Simulation summary

Task: estimate the DFT-r2SCAN result for tetragonal Al5Mn3 (I4/mmm).
Answer: net magnetization 0.35 μ_B/atom

Task: estimate the RPA@r²SCAN result for rhombohedral BiInTe2 (R3m).
Answer: enthalpy of formation -0.23 eV/atom

Q: What does r²SCAN+rVV10 give for a Fm-3m Pt (100)/Cmcm ZrSi (010) stack, fit 3?
A: The ideal work of separation is 6.04 J/m², the shortest nearest-neighbour distance across the interface is 2.44 angstrom and the work function of Pt minus that of ZrSi is 1.34 eV.

Q: What does DFT-r2SCAN give for orthorhombic Al4GaAg8 (Amm2)?
A: The shortest Ag–Ga distance is 2.69 angstrom, the shortest Ag–Al distance is 2.73 angstrom and the minimum Ag–Ag interatomic distance is 2.81 angstrom.

Task: estimate the WC result for a V_Se^{0} center in triclinic Mn2Ca2O2SSe (P1) (32-atom cell).
Answer: net magnetic moment of the simulation cell (spin only) 0.000 μ_B and maximum spin magnetic moment on a single atom 4.459 μ_B

Q: What does r²SCAN+U give for monoclinic CuV2O10P2 (P2_1/c)?
A: The electron occupation of the 2p subshell per oxygen atom is 5.0 and the band center ε_2p − E_VBM of occupied O states is -4.26 eV.

Q: What does DFT-r2SCAN give for Ag2MgSiSe3S (Cm)?
A: The net magnetization is 0.00 μ_B/atom.

Q: What does DFT-HSE06 give for triclinic MnKAs2O7 (P-1)?
A: The calculated VBM–CBM gap is 3.10 eV.

Q: What does HSE06+D3 give for rhombohedral AlTe (R3m)?
A: The net magnetization is 0.00 μ_B/atom.

Task: estimate the r²SCAN+rVV10 result for monoclinic AuNiBa3 (C2/m).
Answer: C44 7.2 GPa, C55 10.3 GPa, C66 5.9 GPa, C15 4.1 GPa, C25 1.8 GPa and C35 7.0 GPa

Task: estimate the DFT-r2SCAN result for La2FePtN (P4/mmm).
Answer: plasma frequency 3.22 eV, root-mean-square Fermi velocity 3.92 ×10⁵ m/s, interconnect figure of merit ρλ 20.1 ×10⁻¹⁶ Ω m², min. plasma freq. 3.02 eV, largest principal plasma frequency 3.32 eV and resistivity–mean free path product along the best axis 18.6 ×10⁻¹⁶ Ω m²

Q: What does DFT-r2SCAN give for Nb4NiSi (P4/mcc)?
A: The K_0 is 200 GPa.